First-principles data

* TaWSe4 [P3m1]: r2SCAN+D4 unit-cell volume 130.1 Å³, number of formula units Z 1
* Na3MoN3 [Cc]: DFT-r2SCAN unit cell volume (Z = 8) 842.2 Å³
* MnHf [Fd3̄m]: DFT-r2SCAN unit cell volume (Z = 48) 1683 Å³
* Al₄In₂P₃Sb₃ [P3m1]: DFT-r2SCAN unit cell volume 318.1 Å³, number of atoms in the cell 12
* Hf₃SeS₄Te [P1]: r2SCAN+D3(BJ) conventional cell volume (9 atoms) 223.6 Å³
* W₂MnRbO₈ [C2/m]: r2SCAN+U volume of the conventional unit cell 424.1 Å³, number of atoms in the cell 24
* Si₂TeS₃ [Cm]: optPBE-vdW conventional cell volume 350.3 Å³, number of formula units Z 2
* Al₃PSb₂ [I4̄m2]: PW91 unit cell volume (12 atoms) 325.8 Å³
* AuCuRb₂C₄ [Pmmm]: DFT-PBEsol volume of the conventional unit cell (Z = 1) 203.3 Å³, volume per atom 25.41 Å³
* ZnNiCo₂N [P4/mmm]: r2SCAN-L volume of the unit cell 52.53 Å³, number of atoms in the cell 5
* orthorhombic BaSi₂: PET-OMat-S (machine-learned potential) cell volume V (Z = 8) 713.8 Å³
* ScKCs₂I₆ [Fm3̄m]: DFT-PBE unit cell volume (Z = 4) 1984 Å³, volume per atom 49.61 Å³
* FeSbP [Pmn2₁]: rSCAN unit-cell volume (6 atoms) 96.36 Å³
* BiAg₆AsO₈ [R3]: DFT-PBEsol (remark: doubtful: it relaxed to a cell whose proportions differ from the given one's by over 8%) unit cell volume (hexagonal axes, Z = 3) 678.2 Å³, volume per atom 14.13 Å³
* Sr₂Ba₂P₂O [I4/mmm]: DFT-HSE06 unit cell volume 396.8 Å³, number of formula units Z 2
* BaIn4Bi2 [C2/m]: DFT-PBEsol volume of the conventional unit cell 421.1 Å³, number of formula units Z 2
* Pb3Zr2O7 [I4/mmm]: DFT-PBEsol unit cell volume 358.7 Å³, number of formula units Z 2
* Al₂BaLi₂O₂N₂ [P4₂/m]: DFT-r2SCAN conventional cell volume (Z = 2) 213.5 Å³
* Cr2Rh [Fd-3m]: HISS unit cell volume 282.8 Å³, number of formula units Z 8
* Co₄P₄Se₃S [R3]: PET-OMat-S+D3(BJ) (machine-learned potential) volume of the unit cell (hexagonal axes) 495.0 Å³, number of formula units Z 3, volume per atom 13.75 Å³
* Cu₂TeI₆ [R3̄]: r2SCAN+D3(BJ) unit cell volume (hexagonal axes, 27 atoms) 956.2 Å³
* 4H-Si [P6₃/mmc]: Tersoff (force field) unit cell volume 160.3 Å³, number of atoms in the cell 8
* half-Heusler IrHfSb: r2SCAN+D4 unit cell volume (12 atoms) 248.2 Å³
* ReScMgN₄ [P4₁22]: HSEsol unit cell volume (Z = 4) 319.8 Å³
* In₆Nb₃Si [C2/m]: DFT-r2SCAN unit cell volume (80 atoms) 1762 Å³
* Al₄WTi [Amm2]: EAM (force field) cell volume V (12 atoms) 204.5 Å³, volume per atom 17.04 Å³
* Al₂Rh₃Mg₂ [R3̄m]: DFT-r2SCAN volume of the conventional unit cell (hexagonal axes, Z = 3) 330.8 Å³, volume per atom 15.75 Å³
* IrCo2Ni [P-6m2]: DFT-r2SCAN unit cell volume 47.75 Å³, number of atoms in the cell 4
* Ni4Sn5Ge3 [P-43m]: DFT-PBEsol unit cell volume 217.7 Å³, number of formula units Z 1, volume per atom 18.14 Å³
* InNaTe₂ [I4/mcm]: PBE+D3 unit cell volume (16 atoms) 476.0 Å³
* Mo₃AsP₂ [R32]: DFT-r2SCAN cell volume (hexagonal axes, 18 atoms) 270.2 Å³
* BaCuCoAs2 [I-4m2]: DFT-PBE unit cell volume (Z = 2) 207.8 Å³